DFT results

MACE-MPA-0 (machine-learned potential) gives ReSTe (F4̄3m) a unit cell volume (Z = 16) of 1050 Å³. DFT (r2SCAN) predicts that GaAl₅Sr₄ (Amm2) has a conventional cell volume of 600.5 Å³ and a number of formula units Z of 2.